First-principles data

tetragonal Rh5Zn4In (space group P4/mmm, #123)
functional: r2SCAN
first-neighbor distance r(Rh–Zn): 2.59 Å
first-neighbor distance r(Rh–In): 2.73 Å